{"compound": "Ni4Pt4V", "space_group": "I4/mmm", "method": "r2SCAN", "mean interband ε2 from 800 to 2500 nm": 66}
{"compound": "La2OSn2Y2", "space_group": "I4/mmm", "system": "(101) surface, a half layer of YO termination above La", "method": "r2SCAN", "outer atoms move out from slab middle (Y) [Å]": -0.03, "outer atoms move out from slab middle (O) [Å]": -0.24}
{"compound": "CsS2Sm", "space_group": "R-3m", "system": "300 K", "method": "r2SCAN+rVV10", "frequency below which heat is carried (50%) [cm-1]": 49, "frequency below which heat is carried (90%) [cm-1]": 109}
{"compound": "Ti3MnRu2Al3", "space_group": "P-62m", "method": "r2SCAN", "field gradient Vzz (Al) [×10²¹ V/m²]": 1.13, "field gradient's asymmetry (Al)": 0.60, "quadrupole coupling size (Al) [MHz]": 4.01, "highest NQR line (Al) [MHz]": 1.13}
{"compound": "β-calcium nitride", "method": "rev-vdW-DF2", "magnetic moment [μB/atom]": 0.00}
{"compound": "Ga3TiN4", "space_group": "Pm-3m", "method": "r2SCAN", "remark": "the magnetic order is undecided", "magnetic moment [μB/atom]": 0.10}
{"compound": "C4H14MnN8O6", "space_group": "P-1", "method": "r2SCAN+rVV10", "nearest neighbours (O–H) [Å]": 0.98, "nearest neighbours (C–H) [Å]": 1.08, "nearest neighbours (N–N) [Å]": 1.27, "nearest neighbours (C–N) [Å]": 1.33, "nearest neighbours (Mn–O) [Å]": 2.10}
{"compound": "CsIO6Si", "space_group": "P312", "method": "PBE0+SOC", "lowest optical phonon at the zone centre (negative if imaginary) [cm⁻¹]": 52.37}